Calculated properties

francium silver sulfide (FrAg3S2) [P-3m1, trigonal]; HSE06; cell volume V: 206.7 Å³; number of atoms in the cell: 6
MoVFeAl [P4mm]; PBEsol; cell volume V: 53.64 Å³; number of formula units Z: 1
CsRbPbS2 [C2/m]; r2SCAN+rVV10; cell volume V: 820.8 Å³; number of atoms in the cell: 20
potassium copper thorium sulfide (K3Cu3Th2S7) [Cmcm, orthorhombic]; PBEsol; cell volume V (60 atoms): 1370 Å³; volume per atom: 22.84 Å³